DFT results

Within r²SCAN, Mg3Ru2PtSn3 [No. 189] is found to have a V/N of 17.7 Å³ per atom.
TlGaO2 [Ima2] was studied in r²SCAN, where its bulk modulus B0 equals 74 GPa.
Within HSE06 with spin–orbit coupling, Y2SnSe4 [No. 12] is found to have an intrinsic carrier density at 600 K of 5.7e+14 per cm³ and an intrinsic carrier density at 900 K of 5.2e+16 per cm³.
Within r²SCAN, YNi6Ga6 [No. 71] is found to have a density of states at the Fermi level of 0.56 per eV per atom.